DFT results

With r²SCAN+U, we obtain for the manganese titanium niobium oxide MnTi2NbO8 (Cmmm, No. 65) a ΔE_hull of 21 meV per atom and a density ρ of 4.74 g/cm³.
Calculations on intermetallic Hf5Co2Ir (I4/mcm, No. 140) with DFT (r2SCAN) yield a density of states at the Fermi energy of 0.75 per eV per atom.
With hybrid DFT (HSE06), we obtain for arsenopyrite-type RuSbS a theoretical energy gap of 1.5 eV.
With DFT (r2SCAN), we obtain for intermetallic LiBe4 (I4/m, No. 87) a mean atomic volume of 9 Å3/atom.
With CHGNet 0.3.0 (machine-learned potential), we obtain for intermetallic Fe5NiGa2 (I4/mmm, No. 139) a mean atomic volume of 12 Å3/atom.
With DFT (r2SCAN), we obtain for Cu5ZnAl2 (P4/mmm) a colour parameter L* of 69, an a* (CIELAB colour) of 13, a colour coordinate b* of -13 and a C* (CIELAB color) of 18.
Calculations on Sc2Zr3Zn2 (R3m) with DFT (r2SCAN) yield a resistivity–mean free path product along the worst axis of 91.8 ×10⁻¹⁶ Ω m².
Calculations on the niobium palladium germanide NbPdGe (Pnma, No. 62) with DFT (r2SCAN) yield a B0 of 188 GPa.